Calculated properties

Y9Mg3C2 (P-3m1) by r²SCAN → electron population outside the atomic regions per formula unit 0.65
Y5Ag2Sb (I4/mcm, No. 140) by r²SCAN → electron population outside the atomic regions per formula unit 0.33
La6Pt2N (P21/c, No. 14) by r²SCAN → electron population outside the atomic regions per formula unit 0.12
Sr3WN3 (P63/m, No. 176) by r²SCAN → electron population outside the atomic regions per formula unit 0.32
Ti8FeAu3 (P4/mmm) by r²SCAN → electron population outside the atomic regions per formula unit 0.63
Ta2ReBe2 (P4/mbm, No. 127) by r²SCAN → electron population outside the atomic regions per formula unit 0.89
La2Mg2Zn15 (R-3m, No. 166) by r²SCAN → electron population outside the atomic regions per formula unit 0.06
Nd3Ni6Ga2 (Im-3m, No. 229) by r²SCAN → electron population outside the atomic regions per formula unit 0.06
Y5Pd2Sn (I4/mcm, No. 140) by r²SCAN → electron population outside the atomic regions per formula unit 0.24